Computed values

Task: estimate the rigid-ion Morse (force field) result for inverse spinel Mg2SnO4 (space group Imma).
Answer: unit cell volume 325.7 Å³ and number of atoms in the cell 28

Task: estimate the MACE-MPA-0 (machine-learned potential) result for BeSnCTe (space group No. 24).
Answer: unit cell volume (16 atoms) 307.1 Å³

Task: estimate the MACE-MPA-0 (machine-learned potential) result for Zn2CuAl3 (space group P-3m1).
Answer: unit cell volume 92.62 Å³ and number of formula units Z 1

Task: estimate the r2SCAN+rVV10 result for GeSeS3 (space group No. 121).
Answer: unit cell volume 1087 Å³, number of atoms in the cell 40 and volume per atom 27.17 Å³

Q: What does r2SCAN+rVV10 give for CaLa2Si2 (space group No. 127)?
A: The unit cell volume is 274.1 Å³ and the number of formula units Z is 2.

Q: What does PET-OMat-S (machine-learned potential) give for Pd5IrAg2 (space group No. 10)?
A: The unit cell volume is 125.2 Å³ and the number of formula units Z is 1.

Q: What does DFT-r2SCAN give for Mg2CdHgTeSe3 (space group No. 1)?
A: The unit cell volume is 234.0 Å³, the number of formula units Z is 1 and the volume per atom is 29.25 Å³.

Q: What does DFT-PBE give for Al3GaN4 (space group No. 215)?
A: The unit cell volume is 87.37 Å³, the number of atoms in the cell is 8 and the volume per atom is 10.92 Å³.

Task: estimate the DFT-PBEsol result for Pr2Lu4O9 (space group No. 8).
Answer: unit cell volume (30 atoms) 413.7 Å³

Task: estimate the DFT-PBEsol result for ZrTaNbSi6 (space group No. 3).
Answer: unit cell volume (9 atoms) 134.3 Å³

Q: What does r2SCAN+D3(BJ) give for W2SnS4Se2 (space group No. 8)?
A: The unit cell volume (Z = 2) is 370.3 Å³.

Task: estimate the DFT-r2SCAN result for α-NaAlH4.
Answer: unit cell volume 271.4 Å³ and number of atoms in the cell 24